Computed values

| formula | symmetry | experiment | method | E_form [eV per atom] |
|---|---|---|---|---|
| beta-brass (CuZn) | Pm3̄m, #221 | formation enthalpy -23.45 kJ/mol (β′, 298 K) | PBEsol | -0.10 |
| monoclinic Tl₂VBr₄Cl₂ | C2/m, #12 | - | r2SCAN+U+rVV10 | -1.02 |
| Zr2FeIn | P4/mmm | - | PET-OMat-S (machine-learned potential) | -0.23 |
| triclinic MnRuO₃(SO₄) | P1̄, #2 | - | r2SCAN+U+rVV10 | -1.45 |
| trigonal Zn₅HgS₄Se₂ | P3m1, #156 | - | SevenNet-0 (machine-learned potential) | -0.65 |
| monoclinic Rb₂La₂PaSe₆ | C2/m, #12 | - | r2SCAN+rVV10 | -1.95 |
| tetragonal BaInN | P4/nmm, #129 | - | r²SCAN | -0.51 |
| VS | P63/mmc | formation enthalpy -188 kJ/mol (B8, 298 K) | r²SCAN | -1.32 |